Al2GaPt4Y (R-3m, no. 166) / r²SCAN / bulk modulus B: 149 GPa
CuGa4PdSr2 (Amm2, no. 38) / r²SCAN / bulk modulus B: 57 GPa
Rh2SnZr (I4/mmm, no. 139) / r²SCAN / bulk modulus B: 188 GPa
P2Rh2Sr (I4/mmm, no. 139) / r²SCAN / bulk modulus B: 95 GPa
BaMgO6Pt2 (P-31m, no. 162) / r²SCAN / bulk modulus B: 98 GPa
AlFeSc (Amm2, no. 38) / r²SCAN / bulk modulus B: 103 GPa
BaMnMoO6 (P312, no. 149) / r2SCAN+U / bulk modulus B: 101 GPa
AlFePt2 (P4/mmm, no. 123) / r²SCAN / bulk modulus B: 210 GPa
Al2S4Te (C2/m, no. 12), with the lattice vectors of In2TeS4 / r2SCAN+D3(BJ) / bulk modulus B: 9 GPa
PoSZr (Pnma, no. 62) / PET-MAD-S 1.6+D3(BJ) (machine-learned potential) / bulk modulus B: 28 GPa
BaMoSe3 (Pm-3m, no. 221) / r²SCAN / bulk modulus B: 77 GPa
BiCuGeY2 (P63/mmc, no. 194) / r²SCAN / bulk modulus B: 78 GPa
Br3CsH2 (C2/c, no. 15) / r2SCAN+rVV10 / bulk modulus B: 11 GPa
Fe4TiZr (F-43m, no. 216) / r²SCAN / bulk modulus B: 142 GPa
AsCaP (Pm, no. 6) / r²SCAN / bulk modulus B: 55 GPa
Cs2GaLi3O4 (Ibam, no. 72) / r²SCAN / bulk modulus B: 52 GPa
gadolinium indate (Pnma, no. 62) / r²SCAN / bulk modulus B: 165 GPa
AlGa3N4 (P-43m, no. 215) / r²SCAN / bulk modulus B: 200 GPa
MnPd9Sn2 (P4/mmm, no. 123) / r²SCAN / bulk modulus B: 164 GPa
AlSe3Y (Pm, no. 6) / r2SCAN+rVV10 / bulk modulus B: 33 GPa
AsPtTe (P213, no. 198) / r²SCAN / bulk modulus B: 115 GPa
YbPtGa (Pnma) / r²SCAN / bulk modulus B: 107 GPa
BaSiO3 (Pnma) / r2SCAN+rVV10 / bulk modulus B: 59 GPa
I8Rb2Sr3 (R-3m, no. 166) / r²SCAN / bulk modulus B: 10 GPa